DFT results

At the r²SCAN level, KGdF4 (space group Pnma) shows an effective density of valence states at 300 K of 1.5e+21 per cm³, a distance to the next valence band of its spin of 0.00 eV and a distance to the valence top of the other spin of 0.07 eV. At the r2SCAN+rVV10 with HSE06 band edges level, Mg incorporated on the In sublattice (Mg(In)) in ordered AgIn0.5Al0.5Te2 (space group I-4) (growth conditions giving the lowest defect formation energy) shows a formation energy with Fermi level at valence band top (charge 0) of 0.83 eV and a formation energy with Fermi level at valence band top (charge -1) of 0.88 eV. At the HSE06 level, Fr2AsBr5 (space group I4mm) shows a calculated least direct gap of 3.60 eV, a calculated band gap with spin-orbit coupling of 3.33 eV and a calculated least direct gap with spin-orbit coupling of 3.55 eV. At the r²SCAN level, Ca2LaAg2Al7 (space group R-3m) shows a shear modulus of 49.1 GPa, a Young's modulus of 120 GPa, a Poisson ratio of 0.23, a density of 4.21 g/cm³, a hydrostatic bulk modulus of 73.6 GPa and a universal anisotropy index of 0.03. According to r2SCAN+rVV10, GeN4H10F6 (space group P21/c) has a bulk modulus of 30 GPa. At the r²SCAN level, KAcCu2H6 (space group C2/c) shows an electrons per atom (filled shells, Cu 3d) of 9.7, a band centre from the valence band top (filled shells, Cu 3d) of -2.41 eV, an electrons per atom (filled shells, H 1s) of 1.3 and a band centre from the valence band top (filled shells, H 1s) of -3.61 eV. According to r²SCAN, K6CdO4 (space group P63mc) has a mean phonon frequency (K) of 134 cm-1, a mean phonon frequency (Cd) of 128 cm-1 and a mean phonon frequency (O) of 267 cm-1. According to r2SCAN+D4, beta-KrF2 has a formation energy of -0.10 eV per atom. Measurements on KrF2 (solid) find a formation enthalpy of 20 kJ/mol (298 K).